Calculated properties

Within MACE-MPA-0 (machine-learned potential), InN$_4$Sc$_3$ (P$\bar{6}$m2, No. 187) is found to have a volume of the unit cell (8 atoms) of 110.2 Å³.
AsCd$_2$I (R3m, No. 160) was studied in GGA-PBEsol, where its volume of the unit cell (hexagonal axes, Z = 3) equals 391.8 Å³ and its volume per atom equals 32.65 Å³.
Within r2SCAN+U, olivine-type GeMgMnO$_4$ is found to have a volume of the unit cell (28 atoms) of 325.6 Å³.
Within r²SCAN, IrNiPdRh (P4mm, No. 99) is found to have a volume of the unit cell of 53.64 Å³, a number of atoms in the cell of 4 and a volume per atom of 13.41 Å³.
Within r2SCAN+U+rVV10, Cl$_6$FeLiRb$_2$ (P4/mbm, No. 127) is found to have a volume of the unit cell (20 atoms) of 487.0 Å³ and a volume per atom of 24.35 Å³.
AsTa (I4$_1$md, No. 109) was studied in HSE, where its volume of the unit cell equals 137.4 Å³ and its number of formula units Z equals 4.
Within r²SCAN, AgBaTe$_3$Y (Cmcm, No. 63) is found to have a volume of the unit cell of 786.8 Å³ and a number of atoms in the cell of 24.
Within r²SCAN, FeIrMnTa (F$\bar{4}$3m, No. 216) is found to have a volume of the unit cell of 227.8 Å³, a number of formula units Z of 4 and a volume per atom of 14.24 Å³.
Fe$_5$NiPt$_4$ (P4/mmm, No. 123) was studied in GGA-PBEsol, where its volume of the unit cell (10 atoms) equals 129.5 Å³.
B$_2$BaO$_8$Si$_2$ (P$\bar{3}$c1, No. 165) was studied in GGA-PBEsol, where its volume of the unit cell (26 atoms) equals 314.9 Å³ and its volume per atom equals 12.11 Å³.
BrHISc (R3m, No. 160) was studied in vdW-DF2, where its volume of the unit cell (hexagonal axes) equals 284.5 Å³, its number of atoms in the cell equals 12 and its volume per atom equals 23.71 Å³.
Within OFR2, Cd$_2$HgS$_4$Zn (Pmm2, No. 25) is found to have a volume of the unit cell of 188.6 Å³ and a number of formula units Z of 1.
Within r²SCAN, Al$_2$B$_2$GaN$_5$ (I$\bar{4}$m2, No. 119) is found to have a volume of the unit cell of 173.3 Å³ and a number of atoms in the cell of 20.
Within MACE-MPA-0 (machine-learned potential), CrMoTi$_2$ (P4/mmm, No. 123) is found to have a volume of the unit cell of 60.56 Å³, a number of formula units Z of 1 and a volume per atom of 15.14 Å³.
Within MACE-MPA-0 (machine-learned potential), AlO$_4$Ta (P$\bar{4}$m2, No. 115) is found to have a volume of the unit cell (6 atoms) of 61.09 Å³.
Within r2SCAN+rVV10, BiCl$_6$K$_3$ (P2$_1$/c, No. 14) is found to have a volume of the unit cell of 613.4 Å³ and a number of atoms in the cell of 20.